Simulation summary

At the PET-OMat-S (machine-learned potential) level, BaPtTeS6 (P-31m, no. 162) shows a unit cell volume of 493.1 Å³ and a number of formula units Z of 2. At the DFT-LDA level, fluorite-type SrCl2 (Fm-3m) shows a unit cell volume of 314.3 Å³, a number of formula units Z of 4 and a volume per atom of 26.19 Å³.